First-principles data

compound	space group	functional	stiffness matrix element C11 [GPa]	stiffness matrix element C12 [GPa]	stiffness matrix element C13 [GPa]	stiffness matrix element C22 [GPa]	stiffness matrix element C23 [GPa]	stiffness matrix element C33 [GPa]
Zr₂CoRhBi₂ intermetallic	Pm	r²SCAN	210	89.9	95.1	209	94.8	206